ordered HgSe0.75S0.25 (Amm2), at 1 GPa
functional: DFT (r2SCAN)
longest distance from S to its first shell of neighbours: 2.629 Å
change in volume: -2.071 %

CsSiS3 (P-1), +1.5% axial strain in the [100] direction
functional: DFT (r2SCAN)
longest distance from S to its first shell of neighbours: 2.428 Å
mean transverse strain: -0.506 %

Au3SF2 (Immm), +0.8% axial strain in the [100] direction
functional: r2SCAN+D3(BJ)
longest distance from S to its first shell of neighbours: 2.444 Å
mean transverse strain: -0.324 %